Computed values

Task: estimate the r2SCAN+U+rVV10 result for YMnInBr6 (P-31c).
Answer: distance to the next valence band of its spin 0.47 eV

Q: What does r2SCAN give for Hf2CuB2 (Cmmm)?
A: The mean Bader charge (Hf) is 1.59 e, the mean Bader charge (Cu) is -0.93 e and the mean Bader charge (B) is -1.12 e.

Q: What does HSE06 give for a S substitutional on O in Y2O3 glass (averaged over sites) (remark: this method missed its lab check; a learned potential made the glass)?
A: The vertical level above valence band (charge +2 to +1) is 4.85 eV, the vertical level below conduction band (charge +2 to +1) is 0.29 eV, the vertical level above valence band (charge +1 to 0) is 2.51 eV, the vertical level below conduction band (charge +1 to 0) is 2.65 eV, the vertical level above valence band (charge 0 to +1) is -0.01 eV and the vertical level below conduction band (charge 0 to +1) is 5.17 eV.

Task: estimate the r2SCAN result for Sr3Ni2Zn9 (Immm).
Answer: permittivity at 633 nm (ε1) -7.2 and permittivity at 633 nm (ε2) 14

Task: estimate the r2SCAN with spin–orbit coupling result for KAsO3 (P-1).
Answer: valence spin splitting 0.00 meV, valence spin splitting coefficient α 0.00 eV Å, conduction spin splitting 0.00 meV and conduction spin splitting coefficient α 0.00 eV Å

Task: estimate the r2SCAN result for Cu6TiVSe8 (P-4m2).
Answer: quadrupole coupling size (V) 0.557 MHz and highest NQR line (V) 0.119 MHz

Task: estimate the SevenNet-0 (machine-learned potential) result for LaBiAl2O6 (Imm2) (+3% uniaxial strain along [100]).
Answer: energy relative to the unstrained cell 7.141 meV/atom and uniaxial stress, positive in tension 6.678 GPa

Q: What does PBEsol give for K2Au2Se3S (Amm2) (on the lattice of Rb2Au2Se3S)?
A: The lowest optical phonon at the zone centre (negative if imaginary) is 13.77 cm⁻¹.

Q: What does r2SCAN+rVV10 give for C17H13NO4 (P2_1)?
A: The distance to the next valence band is 0.00 eV.

Q: What does r2SCAN shifted to the HSE06 gap give for La2ZnIrO6 (P2_1/c)?
A: The calculated onset above band gap is 0.04 eV, the onset of direct absorption at 10 per μm is 1.57 eV, the direct absorption at 589 nm is 2.9 per μm and the efficiency of an ideal solar cell 0.5 μm thick by direct absorption is 21.6 %.

Task: estimate the r2SCAN+rVV10 result for KNF5 (C2/m).
Answer: elastic constant (C11) 29.2 GPa, elastic constant (C12) 17.3 GPa, elastic constant (C13) 3.3 GPa, elastic constant (C22) 38.7 GPa, elastic constant (C23) 7.2 GPa and elastic constant (C33) 17.0 GPa

Task: estimate the RPBE, Reuss's bound, as under hydrostatic pressure result for manganese(II) metasilicate clinopyroxene.
Answer: bulk modulus 109 GPa
As measured, it has a bulk modulus of 102 GPa (clinopyroxene P21/c).